Task: estimate the LDA result for Sc2MoAl2Ga (C2/m, #12).
Answer: cell volume V 202.4 Å³, number of formula units Z 2 and volume per atom 16.87 Å³

Q: What does SevenNet-l3i5 (machine-learned potential) give for MgCdRh8Zn4Si2 (I4/mmm)?
A: The volume of the conventional unit cell is 450.8 Å³ and the number of formula units Z is 2.

Q: What does PBEsol give for Lu4InGaN2 (P-6m2)?
A: The unit cell volume is 145.5 Å³ and the number of formula units Z is 1.

Q: What does PBEsol give for Fr2NbSeI4Cl (I4mm, #107)?
A: The unit cell volume (18 atoms) is 704.8 Å³.